Formula; Space group; Case; Functional; Remark; Result
Co5CuAl4; P4/mmm; at 5 gigapascals; DFT-PBEsol; -; V/N 10.9 Å^3/atom
Ba3SrZn3Br14; P31m; -; HSE12s; -; computed smallest valence-to-conduction band gap at the same k-point 4.311 eV
Hf3NiPt2GaAl2; Amm2; -; DFT-r2SCAN; metallic, and in good metals electrons carry most of the heat; "bulk-to-shear modulus ratio 2.00; P-wave velocity VP 4.82 km s⁻¹; transverse speed of sound 2.64 km s⁻¹; vm 2.95 km s⁻¹; ΘD 343 K; minimal lattice thermal conductivity (k_min) 0.86 W/(m·K)"
TiTaTe4; P2/m; -; r²SCAN+rVV10; -; total DOS at the Fermi energy calculated with SOC 0.56 per eV per atom
CaZnGa; Pnma; -; DFT-r2SCAN; -; V/N 20.7 Å^3/atom
CaNi5Ga2; Immm; -; DFT-r2SCAN; -; "imaginary dielectric function ε2 (interband only) at 0.5 eV 40; imaginary dielectric function ε2 (interband only) at 0.75 eV 48; imaginary dielectric function ε2 (interband only) at 1 eV 45; imaginary dielectric function ε2 (interband only) at 1.25 eV 40; imaginary dielectric function ε2 (interband only) at 1.5 eV 33; imaginary dielectric function ε2 (interband only) at 2 eV 20"
praseodymium borate (PrBO3); Pnma; electron carriers; DFT-HSE06; -; "maximum power factor divided by relaxation time at 300 K 14 ×10¹⁰ W/(m K² s); maximum power factor divided by relaxation time at 600 K 27 ×10¹⁰ W/(m K² s); maximum power factor divided by relaxation time at 900 K 34 ×10¹⁰ W/(m K² s)"
La2Au4GeBi; P-3m1; -; DFT-r2SCAN; -; K0 82 GPa
Y4MgPdZn2; R-3m; -; DFT-r2SCAN; -; "absolute value of the nuclear quadrupole coupling constant of palladium 68.8 MHz; highest nuclear quadrupole resonance frequency of palladium 20.7 MHz; main component Vzz of the EFG tensor at Zn 1.27 ×10²¹ V/m²; Zn-site field-gradient asymmetry parameter 0.00; absolute value of the nuclear quadrupole coupling constant of zinc 3.75 MHz; highest nuclear quadrupole resonance frequency of zinc 1.13 MHz"
Tm2Mo3Si4; P21/c; -; DFT-r2SCAN; 4f moments left out; net magnetization 0.00 Bohr magnetons per atom
Y3O4Br; Cmcm; -; r²SCAN with HSE06 band edges; -; "Fermi-level limit for hole doping measured upward from the top of the valence band 0.65 eV; n-type doping limit below the CBM -0.19 eV"
ordered Ta1.5Nb0.5VC3; P4mm; Hf substituting for vanadium (site 1 of 2), substitution level 1/8; MACE-MPA-0 (machine-learned potential); -; substitution energy E_sub -1.66 eV
Cs3Au2Br11 (010); P21/c; outermost layer Br, subsurface a half layer of Br, Br, Cs, Br, Br, Au, a half layer of Br and Cs, from the bulk band edges; DFT-HSE06; -; valence band maximum below the vacuum level 8.10 eV
Cu2V6O15; P-1; -; r²SCAN+U; "has imaginary modes; may be too low, without LO-TO splitting"; highest phonon frequency ω_max 995 cm-1
KNaNbSbO6; R3; -; DFT-HSE06; -; computed energy band gap 4.29 eV
Ta2Ag3; I4/mmm; -; MACE-MPA-0 (machine-learned potential); -; E_form 0.30 eV atom⁻¹